Computed values

r2SCAN run on LaPt2Al2B (P4/mmm) finished: volume of the conventional unit cell = 105.7 Å³, number of formula units Z = 1
PBEsol run on Ta4CP (C2/m) finished: unit-cell volume = 183.2 Å³, number of atoms in the cell = 12
PET-OMat-S (machine-learned potential) run on TaCdCu (P4/nmm) finished: unit cell volume (Z = 2) = 102.6 Å³
GFN1-xTB (tight binding) run on zinc-blende SiGe (F-43m) finished: unit-cell volume = 185.2 Å³, number of formula units Z = 4